Calculated properties

NbS₂Br₂ [#2], electrons as charge carriers; r²SCAN+SOC; maximum S²σ/τ at 300 K: 9.1 ×10¹⁰ W/(m K² s); maximum S²σ/τ at 600 K: 17 ×10¹⁰ W/(m K² s); maximum S²σ/τ at 900 K: 21 ×10¹⁰ W/(m K² s)